TiNbAlB6 (P-6m2)
functional: r2SCAN
volume of the conventional unit cell (Z = 1): 78.12 Å³

cubic SnLi2Pb (Fm-3m)
functional: PET-OMat-S (machine-learned potential)
volume of the conventional unit cell: 347.6 Å³
number of atoms in the cell: 16

rhombohedral Pb2CaBr6 (R-3m)
functional: rVV10
volume of the conventional unit cell (hexagonal axes): 927.6 Å³
number of atoms in the cell: 27
volume per atom: 34.35 Å³

hexagonal ReWS4 (P-6m2)
functional: r²SCAN+D3(BJ)
volume of the conventional unit cell: 108.1 Å³
number of atoms in the cell: 6